First-principles data

[HSE06 hybrid DFT] HfNb2Si2C5 (space group R3m): volume of the conventional unit cell (hexagonal axes, Z = 3) = 387.6 Å³
[DFT (PBE)] Tm2Co3Sn (space group P63/mmc): volume of the conventional unit cell = 203.0 Å³, number of formula units Z = 2, volume per atom = 16.92 Å³
[r2SCAN meta-GGA] Ti5SiSb2 (space group I4/mcm): conventional cell volume (32 atoms) = 552.6 Å³
[r2SCAN meta-GGA] TiNbAu (space group P4/nmm): volume of the conventional unit cell (6 atoms) = 103.4 Å³
[r2SCAN+rVV10] trigonal elemental selenium (space group P3221): conventional cell volume (3 atoms) = 80.61 Å³
[r2SCAN meta-GGA] Mg2Pt3O8 (space group C2/m): volume of the unit cell (26 atoms) = 302.4 Å³
[SevenNet-0 (machine-learned potential)] La2ScLuO6 (space group Pm): volume of the conventional unit cell (Z = 1) = 147.5 Å³
[GFN1-xTB (tight binding)] ordered W0.25Mo0.75S2 (space group P-6m2) (remark: doubtful: it relaxed to a cell whose proportions differ from the given one's by over 8%): unit cell volume (12 atoms) = 210.7 Å³, volume per atom = 17.56 Å³
[r2SCAN+D4] ScHO (space group P21/c): unit cell volume (12 atoms) = 131.5 Å³
[r2SCAN+U] Li9Fe6Cr(PO4)8 (space group Pm): volume of the unit cell (56 atoms) = 571.8 Å³
[r2SCAN meta-GGA] K2TaWO6 (space group Fm-3m): cell volume = 495.2 Å³, number of formula units Z = 4
[SevenNet-0 (machine-learned potential)] MnCo2Ge (space group Fm-3m): conventional cell volume (Z = 4) = 188.5 Å³
[r2SCAN meta-GGA] BaTiIr (space group P4/nmm): cell volume V (Z = 2) = 180.2 Å³
[r2SCAN+rVV10] Cu3InSnSe5 (space group Cm): conventional cell volume = 470.4 Å³, number of formula units Z = 2, volume per atom = 23.52 Å³
[r2SCAN+rVV10] Cu2ZnFeAl3Te8 (space group P-421m): cell volume (Z = 2) = 849.0 Å³
[r2SCAN+rVV10] CdZn4Se4Te (space group Imm2): unit cell volume = 492.6 Å³, number of formula units Z = 2
[MACE-MPA-0 (machine-learned potential)] PbCaTa2O6 (space group I-42m): volume of the conventional unit cell = 264.2 Å³, number of atoms in the cell = 20, volume per atom = 13.21 Å³
[SevenNet-l3i5 (machine-learned potential)] Ca2ZnNi2 (space group Immm): unit cell volume (10 atoms) = 192.7 Å³
[SCAN+rVV10] Mg2Al2S3Te2 (space group P-3m1): unit-cell volume = 215.4 Å³, number of atoms in the cell = 9
[r2SCAN+rVV10] Pb2GaCl7 (space group Pmn21): cell volume V = 571.2 Å³, number of formula units Z = 2, volume per atom = 28.56 Å³
[rVV10] FeNb2Se6 (space group C2/m): volume of the conventional unit cell = 405.9 Å³, number of atoms in the cell = 18
[PET-MAD-S 1.6+D3(BJ) (machine-learned potential)] Al4Ga2AsP5 (space group P1): volume of the unit cell = 246.7 Å³, number of formula units Z = 1
[r2SCAN meta-GGA] Na4Ag4SeSTe2 (space group I4mm): cell volume V = 554.7 Å³, number of atoms in the cell = 24
[DFT (PBEsol)] NaAc2FeS6 (space group Fm-3m): volume of the unit cell = 823.5 Å³, number of formula units Z = 4